Computed values

LiSbS2 in Pmn21
functional: r2SCAN with spin-orbit coupling
r2SCAN spin splitting at the conduction band minimum: 39 meV
valence-band-edge spin splitting calculated with r²SCAN: 0.000 meV
valley splitting energy at the top of the valence band with the r2SCAN meta-GGA: 0.000 meV

cubic K2PtBr6 in Fm-3m
functional: r2SCAN with spin-orbit coupling
r2SCAN spin splitting at the conduction band minimum: 0.000 meV
valence-band-edge spin splitting calculated with r²SCAN: 0.000 meV
energy separation between the valence-band maximum and the split-off band in r2SCAN: 0.285 eV
linear spin-splitting coefficient at the conduction band minimum (r2SCAN): 0.00 eV Å
r2SCAN k-linear spin-splitting coefficient at the VBM: 0.00 eV Å

tolovkite (IrSbS) in P213
functional: r2SCAN with spin-orbit coupling
r2SCAN spin splitting at the conduction band minimum: 72 meV
valence-band-edge spin splitting calculated with r²SCAN: 236 meV
valley splitting energy at the top of the valence band with the r2SCAN meta-GGA: 0.000 meV

chalcopyrite AgInTe2
functional: r2SCAN with spin-orbit coupling
r2SCAN spin splitting at the conduction band minimum: 0.000 meV
fraction of the valence-band-edge spin texture along a single axis (r2SCAN): 50 %
valence-band-edge spin splitting calculated with r²SCAN: 3 meV
energy separation between the valence-band maximum and the split-off band in r2SCAN: 0.645 eV
linear spin-splitting coefficient at the conduction band minimum (r2SCAN): 0.02 eV Å